| Crystal | Symmetry | Theory | Result |
|---|---|---|---|
| Ba4 Br1 Sb1 Se2 | I4/mmm, #139 | HISS | volume of the conventional unit cell (16 atoms) 624.2 Å³ |
| Nb2ZnAl3 | P63/mmc | PBEsol | unit-cell volume 182.8 Å³; number of formula units Z 2 |
| NaCl-type tin(II) telluride | - | MS2 | volume of the conventional unit cell (8 atoms) 255.3 Å³ |
| Ca2LaYZn2 | Pm | SevenNet-0 (machine-learned potential) | unit cell volume (Z = 1) 176.1 Å³; volume per atom 29.35 Å³ |
| Nb5 Pt3 | P-4m2, #115 | r2SCAN | unit cell volume 134.8 Å³; number of atoms in the cell 8 |
| In1 Mo3 Te3 | P63/m, #176 | PBEsol | unit cell volume (14 atoms) 343.3 Å³ |
| Cu2 Hg1 S1 Se1 Si1 Te2 | Cm, #8 | SOGGA | cell volume (16 atoms) 375.6 Å³; volume per atom 23.47 Å³ |
| Ge3 Ti5 | P63/mcm, #193 | SCAN | unit cell volume 253.4 Å³; number of formula units Z 2 |